According to HSE06 + spin-orbit coupling, antiperovskite Y₃InC has an undoped electrical conductivity over relaxation time at 300 K of 13 ×10¹⁸ per Ω m s, an undoped electrical conductivity over relaxation time at 600 K of 15 ×10¹⁸ per Ω m s and an undoped electrical conductivity over relaxation time at 900 K of 18 ×10¹⁸ per Ω m s. According to HSE06 + spin-orbit coupling, CuPt2S4 in P2/m has a relaxation-time-normalized electrical conductivity of the undoped crystal along its most conductive axis at 600 K of 0.00081 ×10¹⁸ per Ω m s, a relaxation-time-normalized electrical conductivity of the undoped crystal along its most conductive axis at 900 K of 0.046 ×10¹⁸ per Ω m s, a σ/τ (no doping, second principal direction, T = 600 K) of 0.00037 ×10¹⁸ per Ω m s, a σ/τ (no doping, second principal direction, T = 900 K) of 0.019 ×10¹⁸ per Ω m s, a relaxation-time-normalized conductivity at 600 K (undoped, third-highest principal value) of 0.00029 ×10¹⁸ per Ω m s and a relaxation-time-normalized conductivity at 900 K (undoped, third-highest principal value) of 0.016 ×10¹⁸ per Ω m s. At the HSE06 + spin-orbit coupling level, stannite-type Cu₂HgSnTe₄ shows an undoped electrical conductivity over relaxation time at 300 K of 0.031 ×10¹⁸ per Ω m s, an undoped electrical conductivity over relaxation time at 600 K of 0.54 ×10¹⁸ per Ω m s and an undoped electrical conductivity over relaxation time at 900 K of 1.8 ×10¹⁸ per Ω m s. According to HSE06 + spin-orbit coupling, Ag₂CdSnSe₃S in Cm, No. 8 has an undoped electrical conductivity over relaxation time at 600 K of 0.0013 ×10¹⁸ per Ω m s and an undoped electrical conductivity over relaxation time at 900 K of 0.037 ×10¹⁸ per Ω m s. According to HSE06 + spin-orbit coupling, Hg4Te2SeS in I-42m has an a-axis electrical conductivity per relaxation time σ/τ of the undoped material at 300 K of 0.53 ×10¹⁸ per Ω m s, an a-axis electrical conductivity per relaxation time σ/τ of the undoped material at 600 K of 1.6 ×10¹⁸ per Ω m s, an a-axis electrical conductivity per relaxation time σ/τ of the undoped material at 900 K of 2.9 ×10¹⁸ per Ω m s, an undoped electrical conductivity over relaxation time along the c axis at 300 K of 0.48 ×10¹⁸ per Ω m s, an undoped electrical conductivity over relaxation time along the c axis at 600 K of 1.4 ×10¹⁸ per Ω m s and an undoped electrical conductivity over relaxation time along the c axis at 900 K of 2.6 ×10¹⁸ per Ω m s. According to HSE06 + spin-orbit coupling, hexagonal Ge2Sb2Te5 in P-3m1 has an a-axis electrical conductivity per relaxation time σ/τ of the undoped material at 300 K of 0.0078 ×10¹⁸ per Ω m s, an a-axis electrical conductivity per relaxation time σ/τ of the undoped material at 600 K of 0.31 ×10¹⁸ per Ω m s and an undoped electrical conductivity over relaxation time along the c axis at 300 K of 0.00064 ×10¹⁸ per Ω m s. At the HSE06 + spin-orbit coupling level, Ag₂HgGeTe₃S in Cm, No. 8 shows an undoped electrical conductivity over relaxation time at 300 K of 4e-06 ×10¹⁸ per Ω m s, an undoped electrical conductivity over relaxation time at 600 K of 0.0057 ×10¹⁸ per Ω m s and an undoped electrical conductivity over relaxation time at 900 K of 0.095 ×10¹⁸ per Ω m s. At the HSE06 + spin-orbit coupling level, monoclinic barium bismuthate in C2/m, No. 12 shows an undoped electrical conductivity over relaxation time at 600 K of 0.038 ×10¹⁸ per Ω m s and an undoped electrical conductivity over relaxation time at 900 K of 0.44 ×10¹⁸ per Ω m s. According to HSE06 + spin-orbit coupling, MgIn₂Te₂Se₂ in C2, No. 5 has a relaxation-time-normalized electrical conductivity of the undoped crystal along its most conductive axis at 900 K of 0.00010 ×10¹⁸ per Ω m s, a σ/τ (no doping, second principal direction, T = 900 K) of 5.6e-05 ×10¹⁸ per Ω m s and a relaxation-time-normalized conductivity at 900 K (undoped, third-highest principal value) of 5.3e-05 ×10¹⁸ per Ω m s. According to r2SCAN + spin-orbit coupling, Ba₃Te₂S in P3̄m1, No. 164 has an a-axis electrical conductivity per relaxation time σ/τ of the undoped material at 900 K of 0.00024 ×10¹⁸ per Ω m s and an undoped electrical conductivity over relaxation time along the c axis at 900 K of 0.00018 ×10¹⁸ per Ω m s. According to r2SCAN + spin-orbit coupling, NiGeS₃ in C2/m, No. 12 (remark: The undoped crystal's own electrons and holes change the coefficient by 10 μV/K or more up to 10¹⁹ per cm³ at 900 K, and the second set's often at heavier doping and lower temperature too. Those values, of which some even have their sign reversed, hang on the gap, and on giving electrons and holes the same relaxation time. r2SCAN usually makes a gap too narrow) has a relaxation-time-normalized electrical conductivity of the undoped crystal along its most conductive axis at 600 K of 0.0012 ×10¹⁸ per Ω m s, a relaxation-time-normalized electrical conductivity of the undoped crystal along its most conductive axis at 900 K of 0.057 ×10¹⁸ per Ω m s, a σ/τ (no doping, second principal direction, T = 600 K) of 0.00077 ×10¹⁸ per Ω m s, a σ/τ (no doping, second principal direction, T = 900 K) of 0.029 ×10¹⁸ per Ω m s, a relaxation-time-normalized conductivity at 600 K (undoped, third-highest principal value) of 0.00042 ×10¹⁸ per Ω m s and a relaxation-time-normalized conductivity at 900 K (undoped, third-highest principal value) of 0.017 ×10¹⁸ per Ω m s. According to r2SCAN + spin-orbit coupling, Ag2PbGeS4 in Ama2 (remark: The undoped crystal's own electrons and holes change the coefficient by 10 μV/K or more up to 10¹⁸ per cm³ at 900 K, and the second set's often at heavier doping and lower temperature too. Those values hang on the gap, and on giving electrons and holes the same relaxation time. r2SCAN usually makes a gap too narrow) has an undoped electrical conductivity over relaxation time at 600 K of 2.5e-05 ×10¹⁸ per Ω m s and an undoped electrical conductivity over relaxation time at 900 K of 0.0030 ×10¹⁸ per Ω m s. According to HSE06 + spin-orbit coupling, AgGeSiP3 in Cm has a relaxation-time-normalized conductivity at 300 K (undoped, third-highest principal value) of 0.0014 ×10¹⁸ per Ω m s, a relaxation-time-normalized conductivity at 600 K (undoped, third-highest principal value) of 0.081 ×10¹⁸ per Ω m s and a relaxation-time-normalized conductivity at 900 K (undoped, third-highest principal value) of 0.44 ×10¹⁸ per Ω m s. According to r2SCAN + spin-orbit coupling, CaAl2Si2 in P-3m1 (remark: The undoped crystal's own electrons and holes change the coefficient by 10 μV/K or more up to 10²⁰ per cm³ at 300 K, up to 10²⁰ at 600 K and up to 10²¹ at 900 K, and the second set's often at heavier doping and lower temperature too. Those values, of which some even have their sign reversed, hang on the overlap, and on giving electrons and holes the same relaxation time. r2SCAN can close a real gap. HSE06 gives these bands no gap) has an a-axis electrical conductivity per relaxation time σ/τ of the undoped material at 300 K of 47 ×10¹⁸ per Ω m s, an a-axis electrical conductivity per relaxation time σ/τ of the undoped material at 600 K of 54 ×10¹⁸ per Ω m s, an a-axis electrical conductivity per relaxation time σ/τ of the undoped material at 900 K of 64 ×10¹⁸ per Ω m s, an undoped electrical conductivity over relaxation time along the c axis at 300 K of 16 ×10¹⁸ per Ω m s, an undoped electrical conductivity over relaxation time along the c axis at 600 K of 21 ×10¹⁸ per Ω m s and an undoped electrical conductivity over relaxation time along the c axis at 900 K of 26 ×10¹⁸ per Ω m s. According to r2SCAN + spin-orbit coupling, Sb3AsTe6 in P21/m (remark: The undoped crystal's own electrons and holes change the coefficient by 10 μV/K or more up to 10¹⁹ per cm³ at 300 K, up to 10²⁰ at 600 K and up to 10²⁰ at 900 K, and the second set's often at heavier doping and lower temperature too. Those values, of which some even have their sign reversed, hang on the gap, and on giving electrons and holes the same relaxation time. r2SCAN usually makes a gap too narrow. HSE06 gives these bands a gap of 0.28 eV) has a relaxation-time-normalized electrical conductivity of the undoped crystal along its most conductive axis at 300 K of 0.40 ×10¹⁸ per Ω m s, a relaxation-time-normalized electrical conductivity of the undoped crystal along its most conductive axis at 600 K of 3.2 ×10¹⁸ per Ω m s, a relaxation-time-normalized electrical conductivity of the undoped crystal along its most conductive axis at 900 K of 7.2 ×10¹⁸ per Ω m s, a σ/τ (no doping, second principal direction, T = 300 K) of 0.22 ×10¹⁸ per Ω m s, a σ/τ (no doping, second principal direction, T = 600 K) of 1.5 ×10¹⁸ per Ω m s and a σ/τ (no doping, second principal direction, T = 900 K) of 3.0 ×10¹⁸ per Ω m s. According to HSE06 + spin-orbit coupling, Na₂AgAs in Cmcm, No. 63 has an a-axis electrical conductivity per relaxation time σ/τ of the undoped material at 600 K of 3.2e-05 ×10¹⁸ per Ω m s, an a-axis electrical conductivity per relaxation time σ/τ of the undoped material at 900 K of 0.0030 ×10¹⁸ per Ω m s, an intrinsic electrical conductivity in the b direction divided by the relaxation time at 600 K of 1.9e-05 ×10¹⁸ per Ω m s, an intrinsic electrical conductivity in the b direction divided by the relaxation time at 900 K of 0.0026 ×10¹⁸ per Ω m s, an undoped electrical conductivity over relaxation time along the c axis at 600 K of 0.00011 ×10¹⁸ per Ω m s and an undoped electrical conductivity over relaxation time along the c axis at 900 K of 0.012 ×10¹⁸ per Ω m s.